Computed values

MgCaF$_{4}$ in C2/c, at T = 300 K | r²SCAN | cubic forces at classical thermal displacements percent of harmonic: 19 | four phonon percent of heat carrying phonons scattering: 8 | tunnelling percent of conductivity: 16